CaCr3(BO3)4 in R32, No. 155
functional: r2SCAN+U
logarithmic volume derivative of the magnetic moment: 0.38
inverse volume compressibility: 172 GPa

Fe7Al4Ge6 in Im-3m, No. 229
functional: r2SCAN
logarithmic volume derivative of the magnetic moment: 1.58
inverse volume compressibility: 137 GPa